Calculated properties

KSmPdO3 in C2/m, at 300 K
functional: r²SCAN
median heat-carrier MFP: 35 nm
median heat-carrier speed: 2.9 km/s
median lifetime of the phonons responsible for heat conduction: 11 ps